DFT results

compound  symmetry  functional  result
WAlO₄  Cmmm  PET-OMAD-S (machine-learned potential)  volume of the unit cell (12 atoms) 119.2 Å³
K₂ZnS₂O₆  R3̄m  PW91  unit cell volume (hexagonal axes, Z = 3) 471.0 Å³
Y2AgIn3  Fmmm  DFT (r2SCAN)  volume of the unit cell 1173 Å³; number of formula units Z 8
K2SiAs2  Ibam  r²SCAN+rVV10  unit cell volume 579.6 Å³; number of formula units Z 4
Ag₁₅Mg₈GaSi₈Se₃₂  P4̄  HSEsol  cell volume V 1581 Å³; number of formula units Z 1
CsNa3S2  P-4m2  SevenNet-0 (machine-learned potential)  unit cell volume 179.4 Å³; number of formula units Z 1
NaOsO₃  P1̄  DFT (r2SCAN)  volume of the unit cell 119.9 Å³; number of atoms in the cell 10
TiCu₂  Cmcm  DFT (PBEsol)  unit-cell volume (Z = 4) 154.4 Å³; volume per atom 12.87 Å³
Pb2TeS  P4/mmm  MACE-MPA-0 (machine-learned potential)  cell volume 127.0 Å³; number of atoms in the cell 4
Ba₄As₃  I4̄3d  r²SCAN+rVV10  unit cell volume 974.1 Å³; number of atoms in the cell 28
Tl₂SrBr₄  C2/m  r²SCAN+rVV10  volume of the conventional unit cell (14 atoms) 472.6 Å³
SnCdTe₂  R3̄m  DFT (PBEsol)  unit cell volume (hexagonal axes) 347.2 Å³; number of atoms in the cell 12
Y₂TiSiO₇  Cm  DFT (r2SCAN)  conventional cell volume (22 atoms) 305.1 Å³
Mn2Co2Zn  P4/m  DFT (r2SCAN)  cell volume 123.1 Å³; number of atoms in the cell 10; volume per atom 12.31 Å³
Sr₂Ag₂Zn₁₅  R3̄m  DFT (r2SCAN)  cell volume V (hexagonal axes, 57 atoms) 961.0 Å³
SrCuPdGa₂  I4̄m2  DFT (PBEsol)  unit cell volume 192.1 Å³; number of formula units Z 2
CdHgSeTe  P3m1  Stillinger-Weber (force field)  volume of the conventional unit cell 369.8 Å³; number of formula units Z 3; volume per atom 30.82 Å³
silicon-I  -  GFN1-xTB (tight binding)  unit cell volume 175.9 Å³; number of atoms in the cell 8; volume per atom 21.98 Å³
MgPd3Cu2  P-3m1  DFT (r2SCAN)  volume of the conventional unit cell (6 atoms) 83.04 Å³
C₁₀H₈N₂Se₂  P2₁/c  rVV10  conventional cell volume 487.3 Å³; number of formula units Z 2; volume per atom 11.07 Å³
RhAuSn4  Pbam  DFT (r2SCAN)  conventional cell volume (Z = 2) 268.2 Å³
SnPb₃SSe₃  Pmm2  DFT (PBEsol)  volume of the unit cell 219.0 Å³; number of formula units Z 1; volume per atom 27.37 Å³
SrHgSn  F4̄3m  r²SCAN+rVV10  cell volume 365.5 Å³; number of atoms in the cell 12
AcRuSb₂  P4/nmm  DFT (r2SCAN)  volume of the conventional unit cell 216.8 Å³; number of atoms in the cell 8; volume per atom 27.10 Å³